orthorhombic Ba₅SrAs₄ [Immm, No. 71]
functional: r2SCAN+rVV10
average QTAIM charge of Ba: 1.26 e
average QTAIM charge of Sr: 1.45 e
average QTAIM charge of As: -1.93 e